DFT results

GdNi [Cmcm, No. 63] | r²SCAN | intensity reflection coefficient at 450 nm: 53 % | intensity reflection coefficient at 550 nm: 55 % | intensity reflection coefficient at 633 nm: 57 % | intensity reflection coefficient at 650 nm: 57 %
RbY₂InS₄ [P-6m2, No. 187] | GGA-PBEsol | low-frequency dielectric constant: 17.3